Simulation summary

Within HSE06, As3In4P(001) surface [Pmm2] (terminated by a half layer of In over 2 As, from the bulk band edges) is found to have a VBM depth below vacuum of 4.86 eV.
Within r2SCAN+rVV10, Ag2CdSe3SiTe [Cm] is found to have a 46 component of the elastic stiffness tensor in Voigt notation of 0.0 GPa.
EuF7Na3 [Cm] was studied in r2SCAN shifted to the HSE06 gap, where its calculated absorption onset energy minus bandgap equals 0.17 eV, its direct-transition absorption onset at α = 10 × 10⁴ cm⁻¹ equals 1.41 eV, its α_dir(589 nm) equals 16 per μm and its maximum theoretical PV efficiency for a 0.5-micrometer-thick absorber (direct absorption only) equals 28.3 %.
Sc2WO6 [P42/mnm] was studied in r2SCAN, where its density-of-states mass of conduction electrons equals 5.7 m0, its Nc at 300 K equals 3.4e+20 cm^-3, its E_CB2 − E_CB1 equals 0.06 eV, its mh* equals 2.1 m0, its density of states effective mass of holes equals 2.2 m0 and its Nv at 300 K equals 7.9e+19 cm^-3.